rhombohedral NbRb2Te3O12 in R-3m / r²SCAN / unit-cell volume (hexagonal axes) 823.5 Å³ / number of atoms in the cell 54
hexagonal InS in P6_3/mmc / r²SCAN+D3(BJ) / unit cell volume (Z = 4) 210.9 Å³
trigonal GaInAs2 in P3m1 / PET-OMat-S (machine-learned potential) / unit cell volume 107.1 Å³ / number of formula units Z 1
Sc3In2GaN6 in R3 / r²SCAN+D3(BJ) / unit cell volume (hexagonal axes) 503.7 Å³ / number of atoms in the cell 36
trigonal Ga3B3As4Bi2 in P3m1 / PET-MAD-S 1.6 (machine-learned potential) / cell volume V (12 atoms) 245.7 Å³ / volume per atom 20.47 Å³
CaNbB4 in P6/mmm / r²SCAN / unit cell volume 62.69 Å³ / number of formula units Z 1 / volume per atom 10.45 Å³
orthorhombic MnErSi in Pnma / r²SCAN / volume of the unit cell 222.1 Å³ / number of atoms in the cell 12
trigonal PtK2C2 in P-3m1 / r²SCAN / volume of the unit cell 118.6 Å³ / number of formula units Z 1
cubic RuCoScSi in F-43m / r²SCAN / conventional cell volume (Z = 4) 210.1 Å³
cubic Ga4V in Im-3m / PBEsol / cell volume V 187.5 Å³ / number of formula units Z 2
cubic Laves phase Al2Lu / PBE+D3 / unit-cell volume 447.8 Å³ / number of atoms in the cell 24 / volume per atom 18.66 Å³
Ce2N2Cl5 in Cmmm / r²SCAN / cell volume V (18 atoms) 484.4 Å³ / volume per atom 26.91 Å³
orthorhombic MoTiN2 in Imm2 / r²SCAN / cell volume V 78.16 Å³ / number of formula units Z 2
cubic Ta3HfP4 in Pm-3m / LDA / volume of the conventional unit cell (Z = 1) 127.3 Å³
tetragonal Ga2AgNaS4 in I-4 / r²SCAN+rVV10 / cell volume (16 atoms) 350.0 Å³
tetragonal Ti3SrBa2O9 in P4/mmm / MACE-MPA-0 (machine-learned potential) / unit-cell volume (Z = 1) 192.3 Å³
tetragonal In2CdGeN4 in I-42m / r²SCAN+rVV10 / unit cell volume 227.0 Å³ / number of formula units Z 2
orthorhombic PdPtSi in Amm2 / r²SCAN / volume of the unit cell 258.1 Å³ / number of formula units Z 6
monoclinic Cd5PbSe6 in C2/m / HSE06 / unit cell volume (Z = 2) 575.6 Å³
tetragonal FeMnF4 in P-4m2 / PBE+U / cell volume V 72.54 Å³ / number of formula units Z 1
rhombohedral BiTlO3 in R-3 / vdW-DF3-opt2 / unit cell volume (hexagonal axes, Z = 6) 567.0 Å³
rhombohedral Ga2In5SbAs6 in R3m / PBE+D3(BJ) / conventional cell volume (hexagonal axes, 42 atoms) 1181 Å³
tetragonal SnP in I4mm / SCAN / unit cell volume (4 atoms) 89.91 Å³
zincblende MgTe / PBEsol / cell volume 266.8 Å³ / number of formula units Z 4 / volume per atom 33.36 Å³